Computed values

Crystal	Theory	Remark	Result
BaSiN₂(010) (Cmce) covered by Li(110) (Im3̄m)	r2SCAN+rVV10	this method failed a lab check: work of separation	work of separation per unit area 0.567 J m⁻²
Mo₂N(101) (anti-anatase structure)/RuAl(110) interface	r2SCAN+rVV10	the interface didn't stay intact; this method failed its lab check	interface separation energy 4.00 J m⁻²; effective work of adhesion min(W_sep, 2γ_metal) 4.00 J m⁻²; contact angle θ 61 degrees
YF₃(111) (β-YF3 structure)/CoAl(110) interface	r2SCAN+rVV10	this method failed a lab check: a work of adhesion's change between two substrates	interface separation energy 0.680 J m⁻²; effective work of adhesion min(W_sep, 2γ_metal) 0.684 J m⁻²; contact angle θ 138 degrees
YInO₃(101̄0) (P6₃cm) covered by ScSb(100) (Fm3̄m)	r2SCAN+rVV10	this method failed a lab check: work of separation	work of separation per unit area 1.31 J m⁻²
AgCu₂PS₄(010) (Pmn2₁) covered by MgO(100) (Fm3̄m)	r2SCAN+rVV10	-	work of separation per unit area 0.378 J m⁻²; smallest cross-interface atomic separation 2.76 Å; interface dipole (ID) -0.153 eV
Si₃Ge(210) (P4̄m2) [diamond structure (310)] covered by MgMoO₄(110) (C2/m)	r2SCAN+rVV10	-	work of separation per unit area 0.66 J m⁻²; smallest cross-interface atomic separation 1.74 Å; interface dipole (ID) -0.92 eV
GaS(0001) (P6₃/mmc) covered by CaO₂H₂(0001) (P3̄m1)	r2SCAN+rVV10	-	work of separation per unit area 0.245 J m⁻²; smallest cross-interface atomic separation 2.88 Å; interface dipole (ID) -0.213 eV
Au(111) (Fm3̄m) covered by TmTl(111) (Pm3̄m), fit 2	r2SCAN+rVV10	-	work of separation per unit area 2.45 J m⁻²; smallest cross-interface atomic separation 2.79 Å; Φ(TmTl) − Φ(Au) -2.42 eV
In₂Se₃(101̄0) (P6₁) covered by SrMg₂N₂(0001) (P3̄m1)	r2SCAN+rVV10	-	work of separation per unit area 0.82 J m⁻²; smallest cross-interface atomic separation 2.16 Å; interface dipole (ID) -1.92 eV
Pnma Ca2Si(011) on I-43d Bi4Ge3O12(110)	r2SCAN+rVV10	-	work of separation per unit area 2.30 J m⁻²; smallest cross-interface atomic separation 2.18 Å; interface dipole (ID) -1.92 eV
MgB₇(001) (Imma) covered by MgBr₂(0001) (P3̄m1)	r2SCAN+rVV10	-	work of separation per unit area 0.218 J m⁻²; smallest cross-interface atomic separation 2.97 Å; interface dipole (ID) -0.435 eV
Li₃TaO₄(001) (C2/c) covered by Al(100) (Fm3̄m)	r2SCAN+rVV10	this method failed a lab check: work of separation	work of separation per unit area 0.735 J m⁻²
MoTe₂(0001) (P6₃/mmc) covered by BaAl₂O₄(0001) (P6₃22)	r2SCAN+rVV10	-	work of separation per unit area 0.37 J m⁻²; smallest cross-interface atomic separation 3.14 Å; interface dipole (ID) 0.37 eV
Fm-3m Ir(111) on R-3m SrSn2As2(0001)	r2SCAN+rVV10	-	work of separation per unit area 2.17 J m⁻²; smallest cross-interface atomic separation 2.55 Å; Φ(Ir) − Φ(SrSn₂As₂) 1.80 eV
YCuS₂(001) (Pnma) covered by PbTi₃O₇(101) (P2₁/m)	r2SCAN+rVV10	-	work of separation per unit area 0.80 J m⁻²; smallest cross-interface atomic separation 2.05 Å; interface dipole (ID) -1.08 eV
V₂O₅(001) (P2₁/m) covered by XeF₂(211) (I4/mmm)	r2SCAN+rVV10	-	work of separation per unit area 0.12 J m⁻²; smallest cross-interface atomic separation 2.64 Å; interface dipole (ID) -0.08 eV